DFT results

We ran r²SCAN on ZnMn2S4 [Fd-3m, No. 227] and found that its net magnetization is 1.1 Bohr magnetons per atom.
We ran vdW-DF-C09 on CuNiO2 [R-3m, No. 166] and found that its net magnetization is 0.2 Bohr magnetons per atom.